Calculated properties

With r2SCAN, we obtain for Hf2PbB3 (P-3m1) a conventional cell volume of 169.4 Å³ and a number of formula units Z of 2.
With r2SCAN+rVV10, we obtain for Ge<sub>2</sub>Te<sub>3</sub> (P-1, #2) a cell volume V of 1412 Å³ and a number of formula units Z of 8.
Calculations on In<sub>2</sub>AlSb<sub>3</sub> (Pm, #6) with PBEsol yield a volume of the conventional unit cell (Z = 2) of 392.8 Å³.
With LDA, we obtain for In<sub>4</sub>Te<sub>2</sub>SeS (P3m1, #156) a cell volume of 242.9 Å³ and a number of atoms in the cell of 8.
With vdW-DF-cx, we obtain for SnSeS (R3m, #160) a unit cell volume (hexagonal axes) of 222.9 Å³ and a number of formula units Z of 3.
Calculations on Ba<sub>3</sub>Ag<sub>2</sub>In (Cmmm, #65) with r2SCAN yield a conventional cell volume (12 atoms) of 428.3 Å³.
Calculations on V<sub>4</sub>Si<sub>2</sub>N (Pbam, #55) with r2SCAN yield a volume of the unit cell (Z = 2) of 167.9 Å³ and a volume per atom of 11.99 Å³.
Calculations on Cd<sub>3</sub>Hg<sub>5</sub>O<sub>8</sub> (P1, #1) with PET-OMat-S+D3(BJ) (machine-learned potential) yield a conventional cell volume (16 atoms) of 241.0 Å³.
Calculations on W3ReS2Se6 (P3m1) with GFN1-xTB (tight binding) (remark: doubtful: it relaxed to a cell whose proportions differ from the given one's by over 8%) yield a unit cell volume (Z = 1) of 220.6 Å³.
With PBEsol, we obtain for Ga<sub>2</sub>Te<sub>2</sub>S (Cc, #9) a unit cell volume (20 atoms) of 583.0 Å³.
With r2SCAN+U, we obtain for Cu7Cr8SnO32 (P-1) a conventional cell volume of 588.0 Å³ and a number of formula units Z of 1.
Calculations on AgCu<sub>7</sub> (P2/m, #10) with GFN1-xTB (tight binding) yield a unit cell volume (8 atoms) of 117.2 Å³.
With vdW-DF-cx, we obtain for Ba<sub>2</sub>Ag<sub>2</sub>S<sub>2</sub>Se (C2/m, #12) a volume of the unit cell of 383.8 Å³ and a number of atoms in the cell of 14.
Calculations on Zr2MoCN (C2) with HSE12s yield a conventional cell volume (20 atoms) of 266.3 Å³ and a volume per atom of 13.32 Å³.
Calculations on Cu3VSe4 (P-43m) with PBEsol yield a volume of the conventional unit cell (8 atoms) of 168.7 Å³.
With vdW-DF3-opt1, we obtain for Ti<sub>3</sub>In (I4/mmm, #139) a conventional cell volume of 140.2 Å³, a number of formula units Z of 2 and a volume per atom of 17.53 Å³.
Calculations on HfPt<sub>5</sub> (Cmmm, #65) with PBEsol yield a cell volume V of 187.2 Å³ and a number of formula units Z of 2.
Calculations on CdHgZn<sub>3</sub>S<sub>5</sub> (R3m, #160) with Stillinger-Weber (force field) yield a cell volume (hexagonal axes) of 652.0 Å³ and a number of formula units Z of 3.
Calculations on Fe<sub>4</sub>Ni<sub>2</sub>ZnGa (P-4m2, #115) with PBEsol yield a volume of the conventional unit cell of 90.26 Å³ and a number of formula units Z of 1.
Calculations on hexagonal Cd(OH)<sub>2</sub> with r2SCAN+rVV10 yield a conventional cell volume of 48.50 Å³ and a number of atoms in the cell of 5.
Calculations on CsCl-type MgY with r2SCAN yield a volume of the conventional unit cell (Z = 1) of 55.40 Å³.
Calculations on TcMn6Ir6 (Cmcm) with r2SCAN yield a conventional cell volume of 729.0 Å³, a number of formula units Z of 4 and a volume per atom of 14.02 Å³.
Calculations on AgScS<sub>2</sub> (P-3m1, #164) with r2SCAN+rVV10 yield a conventional cell volume (Z = 1) of 75.88 Å³ and a volume per atom of 18.97 Å³.
With PBEsol, we obtain for Cu2AlBSe4 (I-4) a cell volume V (16 atoms) of 301.5 Å³ and a volume per atom of 18.84 Å³.